Simulation summary

| Crystal | Space group | System | Theory | Volume [Å³ per atom] |
|---|---|---|---|---|
| BaTaO3 | Pm-3m | - | DFT-r2SCAN | 13.7 |
| SiGe | P-6m2 | -1.5% biaxial strain in the (10-10) plane | PET-MAD-S 1.6 (machine-learned potential) | 21.0 |
| ScTaCo2Sb2 | Pmn21 | - | DFT-r2SCAN | 17.8 |
| tetragonal Sr2MgCu3Ga4 | P-4m2 | - | DFT-r2SCAN | 19.9 |